Y2InN3 (space group I4/mmm, No. 139)
functional: PBEsol
conventional cell volume (12 atoms): 165.6 Å³

Bi2InTe4Cl (space group C2/m)
functional: PET-MAD-S 1.6 (machine-learned potential)
unit cell volume (Z = 2): 536.1 Å³

Ho3AuO6 (space group P-1, No. 2)
functional: r2SCAN
unit cell volume (10 atoms): 133.1 Å³

CaMgTi2O6 (space group P42/nmc, No. 137)
functional: r2SCAN
volume of the unit cell (40 atoms): 420.4 Å³

Ag6CdIn (space group P4/mmm, No. 123)
functional: WC
conventional cell volume (8 atoms): 140.5 Å³

CoGe2 (space group Cmce, No. 64)
functional: SevenNet-0 (machine-learned potential)
unit cell volume (Z = 8): 352.4 Å³
volume per atom: 14.68 Å³

TaWMo2C4 (space group P3m1, No. 156)
functional: MACE-MPA-0 (machine-learned potential)
cell volume (Z = 1): 84.78 Å³
volume per atom: 10.60 Å³

KH3Se2O6 (space group Pbcn, No. 60)
functional: revPBE
unit-cell volume: 839.0 Å³
number of atoms in the cell: 48

Ga2BN2P (space group Imm2, No. 44)
functional: r2SCAN
cell volume: 139.2 Å³
number of atoms in the cell: 12

V6MnSn (space group Pm-3, No. 200)
functional: r2SCAN
conventional cell volume (Z = 1): 112.6 Å³

K2AgSb (space group Cmcm, No. 63)
functional: r2SCAN+rVV10
unit cell volume (16 atoms): 533.1 Å³

Cd3ZnS2Se2 (space group R3m, No. 160)
functional: MS-PBEl
unit cell volume (hexagonal axes): 626.7 Å³
number of formula units Z: 3
volume per atom: 26.11 Å³